DFT results

With RPBE, we obtain for Ca2AuInO4 (P4/mmm) a cell volume V (8 atoms) of 123.1 Å³ and a volume per atom of 15.39 Å³. With DFT-PBEsol, we obtain for ZrNi2Si2 (P4/nmm) a cell volume V of 133.9 Å³, a number of formula units Z of 2 and a volume per atom of 13.39 Å³. Calculations on Al2 Ca2 Te5 (No. 164) with PET-MAD-S 1.6+D3(BJ) (machine-learned potential) yield a cell volume V of 292.1 Å³ and a number of atoms in the cell of 9. Calculations on Cu5 Lu2 S8 Zn2 (No. 6) with DFT-PBEsol yield a cell volume V of 305.3 Å³, a number of atoms in the cell of 17 and a volume per atom of 17.96 Å³. Calculations on ordered Zr0.5Ti0.5GeSi (No. 5) with DFT-PBE yield a cell volume V (12 atoms) of 198.1 Å³. Calculations on Co3 Fe3 Pt2 (No. 47) with MACE-MPA-0 (machine-learned potential) yield a cell volume V of 102.0 Å³ and a number of formula units Z of 1. Calculations on As2 Bi2 Cd1 Ge2 Mg1 (No. 5) with DFT-PBEsol yield a cell volume V of 460.3 Å³ and a number of formula units Z of 2. Calculations on CsAuCl4 (C2/c) with r2SCAN+rVV10 yield a cell volume V (24 atoms) of 722.6 Å³. With DFT-r2SCAN, we obtain for Fe5 Nb4 Ni2 Si1 (No. 12) a cell volume V of 319.7 Å³ and a number of atoms in the cell of 24. With DFT-r2SCAN, we obtain for Mg1 N4 Ta3 (No. 194) a cell volume V of 168.0 Å³ and a number of formula units Z of 2. Calculations on C1 N2 V1 W2 (No. 8) with DFT-PBEsol yield a cell volume V (Z = 2) of 115.4 Å³ and a volume per atom of 9.614 Å³. With DFT-r2SCAN, we obtain for Cu1 Ge1 Hf1 (No. 139) a cell volume V of 190.8 Å³ and a number of formula units Z of 4.